YNi2Al2 (I4/mmm) by r2SCAN meta-GGA => shear modulus G 39.8 GPa, Young's modulus (Y) 107 GPa, Poisson's ratio 0.35, density ρ 5.36 g cm⁻³, bulk modulus (K) 118 GPa, A^U 0.71
YO (Pmmn) by r2SCAN meta-GGA => cell volume per atom 18.7 Å³ per atom
amorphous Zn0.31Sn0.3In0.29Ga0.1Ox by r2SCAN+rVV10 (remark: a learned potential made the glass; this method failed its lab check; its conductivities tend to be low) => diffuson thermal conductivity (Allen-Feldman) at 300 K 0.820 W/(m·K), 300 K thermal diffusivity 0.318 mm²/s
monoclinic Cd2ZnMgTe4 (Pm) by LDA+U (remark: doubtful) => static εr 10.2
BiNiO(AsO4) (P-1), (100) surface, ending in BiO over O by r2SCAN+U => surface energy per unit area 0.53 J/m2
monoclinic In2Cu2Pd3 (C2/m) by r2SCAN meta-GGA => unscreened Drude ħω_p 7.24 eV, lowest of the three principal unscreened plasma energies 6.56 eV, plasmonic FOM (−Re ε/Im ε) at 633 nm 0.91, absorptance averaged over the solar spectrum in the opaque limit 29 %, daylight transmittance of a 10 nm film 42 %, hyperbolic spectral bandwidth Δ(ħω) 0.00 eV
monoclinic Cu3SrSb2 (C2/m) by r2SCAN meta-GGA => CIELAB lightness L* 73, a* 0.00, CIE 1976 b* coordinate 0.00, CIELAB chroma C* 0.00
monoclinic UTl4S4 (C2/m) by HSE06 hybrid DFT => calculated energy band gap 1.98 eV